With SevenNet-l3i5 (machine-learned potential), we obtain for ordered Cd$_{0.2}$Zn$_{0.8}$Se in I-4m2 a conventional cell volume of 496.4 Å³, a number of atoms in the cell of 20 and a volume per atom of 24.82 Å³. With PET-MAD-S 1.6+D3(BJ) (machine-learned potential), we obtain for Rb4KH5 in R-3m a unit cell volume (hexagonal axes) of 751.3 Å³ and a number of formula units Z of 3. With PET-OMat-S (machine-learned potential), we obtain for ordered Cd$_{0.6}$Zn$_{0.4}$S$_{0.8}$Se$_{0.2}$ in R3m a cell volume (hexagonal axes) of 732.0 Å³, a number of atoms in the cell of 30 and a volume per atom of 24.40 Å³. Calculations on CsMoCl3 in C2/c with r2SCAN+U+rVV10 yield a unit cell volume (20 atoms) of 594.6 Å³. With HSE, we obtain for B6 Sc1 V2 in P6/mmm a cell volume of 149.0 Å³ and a number of atoms in the cell of 18. With r2SCAN+U, we obtain for NiCoAsO6 in P-31c a cell volume V (Z = 2) of 169.4 Å³ and a volume per atom of 9.410 Å³. Calculations on Pt3 Rh1 in P4/mmm with PET-OMAD-S (machine-learned potential) yield a cell volume V of 58.45 Å³ and a number of formula units Z of 1. With GGA-PBEsol, we obtain for Al3 B1 Sb4 in Pmm2 a cell volume V of 201.6 Å³ and a number of formula units Z of 1. With GGA-PBEsol, we obtain for Sc2PdZn in Fm-3m a conventional cell volume of 284.0 Å³, a number of atoms in the cell of 16 and a volume per atom of 17.75 Å³. With GGA-PBE, we obtain for pilsenite (Bi$_{4}$Te$_{3}$) a cell volume V (hexagonal axes, 21 atoms) of 755.8 Å³. With GGA-PBE, we obtain for Ag1 In1 in R-3m a unit-cell volume (hexagonal axes) of 129.2 Å³ and a number of atoms in the cell of 6. Calculations on L21 Ni$_{2}$ZnGe with GGA-PBE yield a cell volume V of 196.6 Å³, a number of formula units Z of 4 and a volume per atom of 12.29 Å³. With HSE, we obtain for Ga2 N6 Sc1 Y3 in P3m1 a unit cell volume of 182.3 Å³ and a number of atoms in the cell of 12. Calculations on Cu1 In2 in Fm-3m with r2SCAN-L yield a cell volume V of 255.8 Å³, a number of atoms in the cell of 12 and a volume per atom of 21.32 Å³. Calculations on YInN2 in P4/mmm with GGA-PBEsol yield a unit cell volume of 54.26 Å³ and a number of formula units Z of 1. With r²SCAN, we obtain for Cd4SnTe5 in Imm2 a cell volume V (Z = 2) of 744.7 Å³. Calculations on C$_{20}$H$_{5}$F$_{5}$ in P-1 with r2SCAN+rVV10 yield a cell volume (Z = 2) of 715.8 Å³ and a volume per atom of 11.93 Å³. With HSE06+D3, we obtain for inverse spinel cobalt gallate in Imma a volume of the conventional unit cell of 281.4 Å³ and a number of formula units Z of 4. With r²SCAN, we obtain for lead antimonate (Pb$_{2}$Sb$_{2}$O$_{7}$) in Ima2 a unit cell volume (Z = 4) of 620.8 Å³. Calculations on ordered In$_{0.5}$Ga$_{2.5}$BN$_{4}$ in R3m with PET-OMat-S (machine-learned potential) yield a cell volume V (hexagonal axes, 48 atoms) of 518.1 Å³. Calculations on Ba1 La1 Pb6 in P4/mmm with r²SCAN yield a cell volume V of 253.8 Å³ and a number of atoms in the cell of 8. Calculations on Mo2AuC in R3m with HSE yield a unit cell volume (hexagonal axes, Z = 3) of 163.8 Å³. Calculations on ordered BeSiP$_{0.5}$As$_{1.5}$ in C2 with r²SCAN yield a unit cell volume of 293.8 Å³ and a number of atoms in the cell of 16. With r2SCAN+rVV10, we obtain for Y2PbTe in P4/mmm a volume of the unit cell of 119.4 Å³ and a number of atoms in the cell of 4. With MACE-MPA-0 (machine-learned potential), we obtain for C1 Co1 Mg1 Ru2 in P4/mmm a unit cell volume of 61.93 Å³ and a number of formula units Z of 1. With r²SCAN, we obtain for Cs4Fe4O7F2 in P321 a unit cell volume (17 atoms) of 362.8 Å³. With r²SCAN, we obtain for C1 Ge1 Mn2 Ti1 in Cmcm a conventional cell volume (20 atoms) of 248.8 Å³. Calculations on ordered Cd$_{0.5}$Zn$_{0.5}$GeAs$_{2}$ in I-4 with r2SCANh yield a cell volume of 379.7 Å³ and a number of atoms in the cell of 16. With GGA-PBEsol, we obtain for Cu1 S4 Sm2 in I4/mmm a conventional cell volume (Z = 2) of 280.9 Å³. With r²SCAN, we obtain for Ni3Cu2Ga in P4/mmm a cell volume V of 134.0 Å³, a number of atoms in the cell of 12 and a volume per atom of 11.17 Å³. With r²SCAN, we obtain for Y4Pd15In in P4/mmm a unit cell volume of 338.8 Å³ and a number of formula units Z of 1. With PET-MAD-S 1.6 (machine-learned potential), we obtain for clinopyroxene MgGeO3 in C2/c a unit-cell volume (Z = 8) of 434.3 Å³.